L12 TaRh$_3$ [#221] | PBE+D3 | unit-cell volume (Z = 1): 57.32 Å³
Fe$_4$B$_3$ [#71] | r²SCAN | unit-cell volume: 123.1 Å³ | number of formula units Z: 2
AlTaS$_4$ [#65] | GGA-PBEsol | unit-cell volume: 232.9 Å³ | number of atoms in the cell: 12
CrFeAl$_4$ [#1] | r²SCAN | unit-cell volume: 83.88 Å³ | number of formula units Z: 1
Pd$_{12}$AlCd$_3$ [#229] | GGA-PBEsol | unit-cell volume: 486.5 Å³ | number of formula units Z: 2
CoTi [Pm-3m] | GGA-PBEsol | unit-cell volume: 25.43 Å³ | number of atoms in the cell: 2
Ta2N [R-3m] | LDA | unit-cell volume (hexagonal axes): 116.8 Å³ | number of atoms in the cell: 9
LuOF [P4/nmm] | r²SCAN | unit-cell volume: 78.18 Å³ | number of atoms in the cell: 6